DFT results

CdO (Pmmn), neutral O vacancy (site 1 of 2), 24-atom cell; GW (G0W0@r2SCAN) (remark: doubtful: the k-mesh, or the interpolation on it, may be too coarse); computed largest energy gap near the Fermi level: 0.932 eV; computed electronic gap between occupied and empty levels: 0.932 eV [measured: undoped CdO (Fm-3m): optical gap = 2.5 eV (direct)]
Sr2TeS (P63/mmc); r2SCAN+rVV10; computed minimum vertical band gap in the presence of SOC: 2.53 eV
Ta3Fe (Pm-3n); DFT (r2SCAN); computed band gap with SOC: 0.00 eV
rock-salt BaSe, As_Se, in the growth regime where the defect forms most readily; r2SCAN+rVV10 with HSE06 band edges; defect formation energy at the valence band maximum (q = +3): -0.06 eV; defect formation energy at the valence band maximum (q = +2): 0.88 eV; defect formation energy at the valence band maximum (q = +1): 0.43 eV; defect formation energy at the valence band maximum (q = 0): 0.97 eV; defect formation energy at the valence band maximum (q = -1): 2.35 eV
Ga3Sc10Sb3 (P-62m); DFT (r2SCAN); Curie-Weiss temperature θCW: 20 K
tau-Al3Ni20B6; DFT (r2SCAN); Ep,mid/Ep,max of the three principal plasma energies: 1; solar absorptance of a flat surface: 39 %; visible light transmittance of a film 10 nm thick: 28.6 %; plasmonic quality factor −ε1/ε2 at 555 nm: 0.24; reflectance R at λ = 555 nm: 54 %; polarised reflectance contrast ΔR at 555 nm: 0 points
LiAg6Al (P4/mmm); WC (remark: doubtful); mean density of states in a window of roughly ±0.2 eV centred on EF: 0.240 states/eV per atom
LiSi2N3 (Cmc21); DFT (r2SCAN) (remark: without LO-TO splitting); maximum zone-center phonon frequency (no LO-TO splitting): 1079 cm⁻¹
RhZr6Sb2 (P-62m); DFT (r2SCAN); 4d orbital population per Zr atom (occupied states): 3.1; centroid of the occupied Zr 4d PDOS (EF = 0): -1.74 eV; 4d orbital population per Rh atom (occupied states): 8.2; centroid of the occupied Rh 4d PDOS (EF = 0): -3.22 eV; 5s orbital population per Sb atom (occupied states): 1.5; centroid of the occupied Sb 5s PDOS (EF = 0): -10.21 eV
Na5FeCl8 (Cmmm); hybrid DFT (HSE06); computed band gap: 3.24 eV
Zn3Cd2S2Se3 (R3m), +2% biaxial strain parallel to (11-20); DFT (PBEsol); lowest Γ-point phonon frequency excluding acoustic modes (imaginary reported as negative): 30.95 cm⁻¹
Ca3AgIn2 (P4/mmm), (110) surface, 13.1 Å film; rev-vdW-DF2 (remark: doubtful: it includes the strain energy of another functional's geometry); surface energy: 0.74 J/m^2
MnCoCs2Se4 (C2/c); r2SCAN+rVV10; energy of cohesion: 3.55 eV atom⁻¹; density ρ: 4.76 g/cm^3
Zn6Au2Cu (C2/m); DFT (r2SCAN); mean Bader effective charge QB of Cu: 0.09 e; mean Bader effective charge QB of Au: -0.89 e; mean Bader effective charge QB of Zn: 0.28 e
Sm2LaCs3S6 (C2/m); r2SCAN+rVV10; splitting of the top two valence bands: 0.00 eV
TaDyO4 (P2/c); DFT (r2SCAN); bulk modulus B0: 165 GPa
Ta4GeSiC2 (P-6m2); DFT (r2SCAN); bulk modulus B0: 230 GPa
Pt2RhSr6 (P-31m); DFT (r2SCAN); unscreened Drude plasma frequency ħω_p: 2.40 eV; lowest plasmon energy: 6.81 eV; plasmonic quality factor −ε1/ε2 at 633 nm: 0.34; αs (opaque sample): 50 %; T_lum (film thickness 10 nm): 51 %; width of the hyperbolic frequency range: 0.00 eV
Rb2AgCmBr6 (Fm-3m); r2SCAN+rVV10 shifted to the HSE06 gap; lowest photon energy with direct absorption coefficient α_dir ≥ 10 μm⁻¹: 5.89 eV; 589 nm absorption coefficient due to k-conserving transitions: 0.00 per μm; ideal solar conversion efficiency of a 0.5 micron thick PV cell without phonon-assisted absorption: 0.0 %
C5H10ClNO (P212121); r2SCAN+rVV10; 2p orbital population per N atom (occupied states): 2.9; occupied N 2p band centre relative to the VBM: -4.51 eV; 3p orbital population per Cl atom (occupied states): 5.7; occupied Cl 3p band centre relative to the VBM: -0.24 eV
LaSeO4Cl (C2/m); DFT (r2SCAN); Se–O nearest-neighbor distance: 1.62 angstrom; La–O nearest-neighbor distance: 2.44 angstrom; La–Cl nearest-neighbor distance: 2.81 angstrom
Cu3IrAg4 (C2/m); vdW-DF-cx (remark: doubtful: it includes the strain energy of another functional's geometry); formation energy from the elements: 0.24 eV atom⁻¹
Cd2Cu2O5 (I41/amd); DFT (r2SCAN); mean atomic volume: 12.6 Å^3/atom
PuCe2Rb3Te6 (C2/m); r2SCAN+rVV10; energy above the hull (EAH): 0.0 meV atom⁻¹; energy of cohesion: 4.09 eV atom⁻¹; density ρ: 5.44 g/cm^3; energy of formation including the spin-orbit interaction: -1.580 eV atom⁻¹